Calculated properties

| formula | symmetry | case | theory | remark | result |
|---|---|---|---|---|---|
| orthorhombic Na5MnO4 | Pmn21 | - | r2SCAN+U and HSE06 | - | largest longitudinal e 0.34 C/m²; largest longitudinal d 5.8 pC/N; largest shear d 14.4 pC/N; size of hydrostatic d 3.1 pC/N; largest longitudinal g 82.9 mV m/N; largest thickness coupling k2 1.7 % |
| scheelite gadolinium vanadate | - | 155Gd Mössbauer spectrum | r2SCAN meta-GGA | - | isomer shift against a source in SmPd3 (Gd) 0.57 mm/s; quadrupole coupling (Gd) -3.45 mm/s; field gradient Vzz (Gd) -7.85 ×10²¹ V/m²; field gradient's asymmetry (Gd) 0.00 |
| KCdAs | P4/nmm | - | r2SCAN+rVV10 | - | electrons per atom (filled shells, As 4p) 4.7; band centre from the valence band top (filled shells, As 4p) -1.96 eV |
| monoclinic Ga2TeSe | Pm | - | r2SCAN+D3(BJ) | - | volume 27.4 Å³ per atom |
| tetragonal MgScHfFe | P4mm | - | GGA-PBEsol | - | volume 18.8 Å³ per atom |
| rhombohedral SrGe7P12 | R-3 | - | r2SCAN meta-GGA | - | nearest neighbours (P–P) 2.20 Å; nearest neighbours (Ge–P) 2.30 Å; nearest neighbours (Sr–P) 3.47 Å |
| monoclinic Cu2Ge3Te4 | C2/m | - | r2SCAN+rVV10 | - | energy above hull 125 meV/atom; cohesive energy 3.35 eV/atom; density 6.55 g/cm³; formation energy with spin-orbit coupling 0.043 eV/atom |
| rhombohedral CoBO3 | R-3c | Co self-interstitial (Co_{i}) | HSE06 hybrid DFT | - | transition level above valence band (+2/+1) 1.68 eV; transition level below conduction band (+2/+1) 1.58 eV; transition level above valence band (+1/0) 1.81 eV; transition level below conduction band (+1/0) 1.46 eV; transition level above valence band (0/-1) 3.27 eV; transition level below conduction band (0/-1) 0.00 eV |
| trigonal CaPb5(0001) surface | P-3m1 | - | r2SCAN meta-GGA | - | work function 3.51 eV |
| orthorhombic RbYMgTe3 | Cmcm | - | r2SCAN+rVV10 | - | computed band gap 2.00 eV |
| tetragonal La4NiZn3 | P4/mmm | - | r2SCAN meta-GGA | - | reflectance (450 nm) 58 %; reflectance (550 nm) 61 %; reflectance (633 nm) 57 %; reflectance (650 nm) 58 % |
| cubic Co7NiSi16 | Fm-3m | dilute As dopant | r2SCAN meta-GGA | it replaces Si; with a chemical potential of -0.25 eV for the replaced atom | heat of solution from its element 0.54 eV |
| orthorhombic Sc2LiAlGa | Pmc21 | - | PET-OMAD-S (machine-learned potential) | - | bulk modulus 59 GPa |
| cubic NbV3C4 | Pm-3m | - | GFN1-xTB (tight binding) | - | bulk modulus 235 GPa |
| gallium phosphide | - | defect pair of P-site S and P-site Te (SP–TeP) | HSE06 hybrid DFT | - | net spin moment (charge +2) 0 μB |
| rhombohedral Ba2CaC6O6N6 | R-3 | Ca-site Er (ErCa), in equilibrium with the host's decomposition products | r2SCAN with HSE06 band edges | - | formation energy with Fermi level at valence band top (charge +1) -2.55 eV; formation energy with Fermi level at valence band top (charge -1) 7.60 eV; formation energy with Fermi level at valence band top (charge -2) 13.29 eV; formation energy with Fermi level at valence band top (charge -3) 18.98 eV |